DFT results

Al2SbAs (space group P-4m2), antimony self-interstitial (Sb(i)) / r2SCAN+rVV10 with HSE06 band edges / E(+3/+2) - E_VBM: 0.23 eV / E_CBM - E(+3/+2): 1.10 eV / E(+1/0) - E_VBM: 0.53 eV / E_CBM - E(+1/0): 0.80 eV
Ca3HfZr2N6 (space group C2/m), Zr vacancy / r2SCAN with HSE06 band edges (remark: further charges may be stable) / zero-phonon energy for hole capture at a centre of charge -4: 0.86 eV / d_FC (hole capture, initial charge state -4): 0.42 eV / ⟨ħω⟩ (h⁺ capture, initial q = -4): 37 meV / lower bound on the HR factor for hole capture at charge -4: 11.2 / classical nonradiative hole-trapping barrier (defect charge -4 before capture): 0.12 eV / PL peak position for radiative hole capture by the -4 charge state: 0.45 eV
C4H6AgN3(1 1 0) slab (space group I-42d), H-terminated, with H, half a layer of C, H, N, C, H, CN, half a layer of C, NH, AgH and H beneath / r2SCAN+rVV10 / theoretical surface bandgap E_g: 3.14 eV
Mo3S3Se2Te (space group Cm) / GFN1-xTB (tight binding) (remark: doubtful: it relaxed to a cell whose proportions differ from the given one's by over 8%) / bulk elastic modulus: 60 GPa
Te2As2S (space group R-3m), sheet, 2 layers / HSE12s / electron effective mass m*: 0.09 m_0
alpha-Al2O3, vacancy–magnesium defect pair (Va(Al)–Mg(Al)) / HSE06 (remark: Mg_Al–v_Al(+2) can rearrange into a lower defect; the host may rearrange around Mg_Al–v_Al(+2); Mg_Al–v_Al can rearrange into a lower defect; shallow levels aren't counted) / q_max (most positive stable charge): 2 e
Be3Cd2Zn2S7 (space group R3m) / PBEsol / directional harmonic mean hole mass ⟨1/m_h*⟩⁻¹: 0.708 m_0 / Voigt–Reuss–Hill shear modulus: 33.41 GPa / modulus of elasticity (Hill average): 87.43 GPa / stiffness matrix element C11: 117.0 GPa / stiffness matrix element C12: 48.42 GPa
Y3Ir2PtZn3 (space group P-62m) / r²SCAN / mean net atomic charge of Y from Bader analysis: 1.71 e / mean net atomic charge of Ir from Bader analysis: -1.92 e / mean net atomic charge of Pt from Bader analysis: -1.52 e / mean net atomic charge of Zn from Bader analysis: 0.07 e